DFT results

BiCu3S3 (P212121) by r²SCAN -> unit cell volume (Z = 4) 539.6 Å³
Zr5Ta3C4 (Cm, monoclinic) by r2SCAN+SOC -> unit cell volume (24 atoms) 380.8 Å³, volume per atom 15.87 Å³
Ta2Si (ditantalum silicide) (P-3m1, trigonal) by MACE-MPA-0 (machine-learned potential) -> unit cell volume 50.74 Å³, number of atoms in the cell 3, volume per atom 16.91 Å³
B2 NiMn (Pm-3m, cubic) by MEAM (force field) -> cell volume (2 atoms) 23.36 Å³, volume per atom 11.68 Å³